Simulation summary

Q: What does LDA+U give for tungsten(IV) oxide in Fm-3m?
A: The cell volume V (12 atoms) is 113.4 Å³.

Task: estimate the r2SCAN result for YInSc2Ga2N6 in Cm.
Answer: cell volume (24 atoms) 299.1 Å³

Task: estimate the SevenNet-0 (machine-learned potential) result for NbCo2Si in Fm-3m.
Answer: cell volume V (Z = 4) 202.0 Å³

Q: What does PBEsol give for Zr2GeSiO8 in I-4?
A: The unit-cell volume is 242.5 Å³ and the number of formula units Z is 2.

Q: What does r2SCAN give for GdAu2 in Fddd?
A: The unit cell volume (24 atoms) is 526.6 Å³ and the volume per atom is 21.94 Å³.

Q: What does PBEsol give for La2MnAlSe6 in Fm-3m?
A: The unit cell volume is 916.2 Å³ and the number of formula units Z is 4.

Q: What does PBEsol give for Pb2ZnOsO6 in I4/m?
A: The unit cell volume is 247.7 Å³ and the number of formula units Z is 2.

Q: What does r2SCAN give for Na2NBr in P-6m2?
A: The volume of the unit cell is 163.4 Å³ and the number of formula units Z is 2.